{"formula": "CdZnS2", "sg": "P-4m2", "xc": "PET-OMAD-S (machine-learned potential)", "unit cell volume [Å³]": 87.35, "number of formula units Z": 1, "volume per atom [Å³]": 21.84}
{"formula": "CdAl4As4S", "sg": "R3m", "xc": "PBEsol", "unit cell volume (hexagonal axes, Z = 3) [Å³]": 696.2}
{"formula": "beta-GaSe", "sg": "P63/mmc", "xc": "r²SCAN+rVV10", "unit cell volume (8 atoms) [Å³]": 196.6, "volume per atom [Å³]": 24.58}
{"formula": "TiOS", "sg": "P2_13", "xc": "LDA", "unit cell volume [Å³]": 151.4, "number of formula units Z": 4}
{"formula": "CaRuNiSi2", "sg": "I-4m2", "xc": "LAK", "unit cell volume [Å³]": 162.2, "number of formula units Z": 2}
{"formula": "BaYZn", "sg": "P4/mmm", "xc": "r²SCAN+SOC", "unit cell volume (Z = 2) [Å³]": 200.3, "volume per atom [Å³]": 33.38}
{"formula": "Zr2W3N5", "sg": "R-3m", "xc": "PBEsol", "unit cell volume (hexagonal axes, Z = 3) [Å³]": 320.4, "volume per atom [Å³]": 10.68}
{"formula": "BaSrTi2O6", "sg": "Fm-3m", "xc": "PET-OMAD-S (machine-learned potential)", "unit cell volume (40 atoms) [Å³]": 487.2, "volume per atom [Å³]": 12.18}
{"formula": "CoNiSi4", "sg": "R-3m", "xc": "PBEsol", "unit cell volume (hexagonal axes) [Å³]": 227.6, "number of formula units Z": 3}
{"formula": "Co3SiGe", "sg": "Cm", "xc": "MACE-MPA-0 (machine-learned potential)", "unit cell volume [Å³]": 122.5, "number of atoms in the cell": 10}
{"formula": "Zn2HgSnS4", "sg": "Pmm2", "xc": "HSE06", "unit cell volume [Å³]": 155.9, "number of formula units Z": 1}
{"formula": "Hf3GaO", "sg": "Cmcm", "xc": "r²SCAN", "unit cell volume [Å³]": 324.6, "number of formula units Z": 4}
{"formula": "MgGa2S4", "sg": "I-4", "xc": "r²SCAN+rVV10", "unit cell volume [Å³]": 305.8, "number of formula units Z": 2}
{"formula": "CeRhAs", "sg": "Pnma", "xc": "LDA", "unit cell volume [Å³]": 226.0, "number of atoms in the cell": 12}
{"formula": "Li4Mg3GeAs2", "sg": "P3m1", "xc": "r²SCAN", "unit cell volume [Å³]": 365.8, "number of atoms in the cell": 20}
{"formula": "Rb7LiO4", "sg": "P-43m", "xc": "r²SCAN", "unit cell volume [Å³]": 288.3, "number of formula units Z": 1, "volume per atom [Å³]": 24.03}
{"formula": "NaGaS2", "sg": "I4/mcm", "xc": "r²SCAN", "unit cell volume [Å³]": 322.7, "number of formula units Z": 4}
{"formula": "CsCl-type MgAu", "xc": "PW91", "unit cell volume (Z = 1) [Å³]": 36.07, "volume per atom [Å³]": 18.04}
{"formula": "B5P2AsSb2", "sg": "C2", "xc": "r²SCAN", "unit cell volume [Å³]": 287.3, "number of atoms in the cell": 20}
{"formula": "half-Heusler HfPdSn", "xc": "r²SCAN+D4", "unit cell volume (12 atoms) [Å³]": 251.3, "volume per atom [Å³]": 20.94}
{"formula": "Ir3Zn2Ga", "sg": "Cmmm", "xc": "r²SCAN", "unit cell volume [Å³]": 327.9, "number of atoms in the cell": 24}
{"formula": "Cs2RbHg2Br7", "sg": "I4/mmm", "xc": "r²SCAN+rVV10", "unit cell volume [Å³]": 870.0, "number of formula units Z": 2}
{"formula": "Y2O2Te", "sg": "Pnma", "xc": "r²SCAN", "unit cell volume (Z = 4) [Å³]": 373.8}
{"formula": "TaNb", "sg": "P4/nmm", "xc": "r²SCAN", "unit cell volume [Å³]": 72.05, "number of formula units Z": 2}